When Li3Ba2SrP3 (R32) is calculated with DFT-HSE06 (remark: doubtful: it includes the strain energy of another functional's geometry), the energy of mixing from LiSrP and LiBaP in the P-6m2 structure is 6.215 meV/atom.